Simulation summary

crystal & symmetry & case & theory & remark & result \\
\hline
orthorhombic EuY$_2$S$_4$ & Pnma & - & r²SCAN & - & local magnetic moment on Eu 6.78 μB \\
hexagonal Zr$_3$Ir$_2$RhAl$_3$ & P$\bar{6}$2m & - & r²SCAN & - & calculated bandgap energy 0.0 eV \\
rhombohedral K$_2$SrNb$_6$Cl$_{18}$ & R$\bar{3}$ & (01$\bar{1}$2)-oriented surface, outermost layer K, subsurface 2 Cl & r²SCAN & - & outward displacement of the outermost K atoms relative to the slab centre -0.53 angstrom \\
hexagonal SrCu$_3$S$_3$ & P6$_3$/m & - & r²SCAN & metallic, and in good metals electrons carry most of the heat & Pugh's ratio B/G 3.83; longitudinal wave velocity 3.78 km/s; sound velocity v$_T$ (shear mode) 1.66 km/s; Debye-averaged speed of sound 1.88 km/s; T$_D$ 202 K; minimum lattice thermal conductivity κ$_{min}$ 0.52 W m-1 K-1 \\
triclinic Ca$_4$RuN$_4$ & P$\bar{1}$ & - & HSE06 & - & electronic part of the relative permittivity (ε$_{el}$) 7.89; refractive index n 2.81; n$_{max}$ − n$_{min}$ 0.277; below-bandgap Fresnel reflectance 0.226; α$_{el}$ 22.7 Å³ per formula unit \\
SrNiSO6 & P312 & - & PBEsol+DMFT & - & largest local d moment surviving at long times in the paramagnet 0.040 μB; max. instantaneous d moment 1.178 μB \\
Ba2ZnZrS5 & Cmc21 & electrons & r2SCAN with spin–orbit coupling & - & maximum S²σ/τ at 300 K 7.1 ×10¹⁰ W/(m K² s); maximum S²σ/τ at 600 K 15 ×10¹⁰ W/(m K² s); maximum S²σ/τ at 900 K 21 ×10¹⁰ W/(m K² s) \\
tetragonal samarium cobalt boride SmCo₂B₂ & I4/mmm, No. 139 & - & r²SCAN & - & magnitude of e²qQ/h at the B site 0.933 MHz; highest-frequency B NQR line 0.467 MHz \\
B3 beryllium sulphide & - & (110)-oriented surface & DD-RSH-CAM, as a correction to r2SCAN & - & surface DD-RSH-CAM ionization potential 7.43 eV; surface DD-RSH-CAM electron affinity 2.73 eV \\
trigonal lithium lanthanum selenide LiLaSe₂ & P-3m1, No. 164 & - & PBEsol & - & lowest optical phonon frequency at Γ (imaginary shown as negative) 73.25 cm^-1; mean clamped-ion dielectric constant 7.053; directionally averaged long-wavelength refractive index 2.656 \\
Ti4In2CO & P-3m1 & - & r2SCAN+rVV10 & - & crystal density 6.41 g cm⁻³; energy relative to the most stable decomposition products 53 meV atom⁻¹; cohesive energy per atom 5.58 eV/atom; total DOS at the Fermi energy 0.45 per eV per atom \\
mullite-type Bi$_2$Al$_4$O$_9$ & - & Pb-for-Bi substitution & HSE06 & - & (+/0) defect level above the top of the valence band 0.62 eV; (+/0) defect level below the bottom of the conduction band 3.47 eV; (0/-) defect level above the top of the valence band 1.08 eV; (0/-) defect level below the bottom of the conduction band 3.02 eV \\
LiZrNTe & P3m1 & - & HSE06 & - & calculated bandgap energy 0.0 eV \\
purple plague (AuAl2) & Fm-3m & +2.4% biaxial strain in the (001) plane, other dimensions held & EAM (force field) & without LO-TO splitting & ω$_{max}$(Γ) 182 cm^-1 \\
tetragonal Zr$_3$Rh & I$\bar{4}$2m & - & r²SCAN & - & net magnetization 0.037 T; degree of spin polarisation at the Fermi energy 6 % \\
TiSi on Ge(111) & - & - & r2SCAN with HSE06 band edges & - & n-type Schottky barrier height 0.40 eV; p-type Schottky barrier height 0.26 eV \\